## Ba2ScRhO6 in Fm-3m, cubic
r2SCAN meta-GGA results
bulk modulus: 158 GPa

## PtSnS3 in R-3, rhombohedral
r²SCAN+rVV10 results
net moment: 0.00 μB per atom